Simulation summary

Crystal; Space group; Method; Remark; Result
ZrHfRu2; P4/mmm; optB86b-vdW; -; "unit cell volume 67.77 Å³; number of atoms in the cell 4"
SrCdBi2; I4/mmm; r²SCAN+rVV10; -; "unit cell volume 495.2 Å³; number of formula units Z 4"
Y2Os2CGe2; #12; MACE-MPA-0 (machine-learned potential); -; "unit cell volume 247.7 Å³; number of formula units Z 2"
antiperovskite Fe3NiN; -; r2SCAN; -; "unit cell volume 53.40 Å³; number of formula units Z 1"
EuTiN2 (europium titanium nitride); #59; r2SCAN; -; unit cell volume (8 atoms) 110.6 Å³
BeCdZn4S2TeSe3; #1; r2SCAN; -; "unit cell volume (12 atoms) 268.7 Å³; volume per atom 22.39 Å³"
Fe7Pt; Pmmm; MACE-MPA-0 (machine-learned potential); -; unit cell volume (Z = 1) 100.2 Å³
Cd4Zn6Se3STe6; #8; Stillinger-Weber (force field); -; "unit cell volume 1107 Å³; number of atoms in the cell 40"
Zr3GaC; Cmcm; r2SCAN; -; "unit cell volume (20 atoms) 356.4 Å³; volume per atom 17.82 Å³"
A15 tungsten; -; GFN1-xTB (tight binding); -; "unit cell volume 141.7 Å³; number of atoms in the cell 8; volume per atom 17.71 Å³"
Ti2TaNb5 intermetallic; #131; N12; -; "unit cell volume 277.7 Å³; number of formula units Z 2"
β-diantimony tetroxide; #15; SevenNet-l3i5 (machine-learned potential); -; unit cell volume (24 atoms) 327.9 Å³
K2NiF4-type barium orthostannate; -; MACE-MPA-0 (machine-learned potential); -; "unit cell volume (14 atoms) 238.2 Å³; volume per atom 17.02 Å³"
MgTi2O4; Fd-3m; PBEsol; doubtful; "unit cell volume 601.5 Å³; number of atoms in the cell 56"
Ca3YPt4 intermetallic; #139; r2SCAN; -; "unit cell volume 334.5 Å³; number of atoms in the cell 16"
La2Rh5Cu5 intermetallic; #65; r2SCAN; -; "unit cell volume 389.5 Å³; number of atoms in the cell 24; volume per atom 16.23 Å³"